BaGeReO6 [P312]
functional: DFT-r2SCAN
magnitude of the Re spin magnetic moment with spin-orbit coupling: 0.40 μB

Fr3Na(O2)4 [I-42m]
functional: DFT-r2SCAN
magnitude of the O spin magnetic moment with spin-orbit coupling: 0.31 μB

TlCuPu2Se4 [Cmcm]
functional: r2SCAN+rVV10
magnitude of the Pu spin magnetic moment with spin-orbit coupling: 4.59 μB

NaTl2CeBr6 [P2_1/c]
functional: r2SCAN+U
magnitude of the Ce spin magnetic moment with spin-orbit coupling: 1.00 μB
net spin moment with SOC: 0.99 μB per formula unit

V3SnN [Cmcm]
functional: DFT-r2SCAN
magnitude of the V spin magnetic moment with spin-orbit coupling: 0.98 μB

CsTlCo2Br8 [P-1]
functional: r2SCAN+U+rVV10
magnitude of the Co spin magnetic moment with spin-orbit coupling: 2.77 μB
magnitude of the Br spin magnetic moment with spin-orbit coupling: 0.15 μB

Cr2TiTe6 [C2/m]
functional: r2SCAN+rVV10
magnitude of the Cr spin magnetic moment with spin-orbit coupling: 2.97 μB
net spin moment with SOC: 5.24 μB per formula unit

PuSn2F8 [C2/m]
functional: r2SCAN+rVV10
magnitude of the Pu spin magnetic moment with spin-orbit coupling: 3.43 μB
net spin moment with SOC: 3.86 μB per formula unit

U2PH2S [P-3m1]
functional: DFT-r2SCAN
magnitude of the U spin magnetic moment with spin-orbit coupling: 1.73 μB

ScMgSn [Pnma]
functional: DFT-r2SCAN
magnitude of the Sc spin magnetic moment with spin-orbit coupling: 0.24 μB
net spin moment with SOC: 0.46 μB per formula unit

EuPd2Sn2 [P4/nmm]
functional: DFT-r2SCAN
magnitude of the Eu spin magnetic moment with spin-orbit coupling: 6.81 μB

LuPa2O6 [Immm]
functional: DFT-r2SCAN
magnitude of the Pa spin magnetic moment with spin-orbit coupling: 0.28 μB
net spin moment with SOC: 0.75 μB per formula unit

Li8TaO6 [P-1]
functional: DFT-r2SCAN
magnitude of the Ta spin magnetic moment with spin-orbit coupling: 0.37 μB

Li3NpSn2S6 [C2/m]
functional: DFT-r2SCAN
magnitude of the Np spin magnetic moment with spin-orbit coupling: 2.79 μB

Na3Cr3SnS8 [R-3m]
functional: DFT-r2SCAN
magnitude of the Cr spin magnetic moment with spin-orbit coupling: 2.77 μB

LaHf2Fe9 [R-3m]
functional: DFT-r2SCAN
magnitude of the La spin magnetic moment with spin-orbit coupling: 0.31 μB
magnitude of the Hf spin magnetic moment with spin-orbit coupling: 0.65 μB
net spin moment with SOC: 18.50 μB per formula unit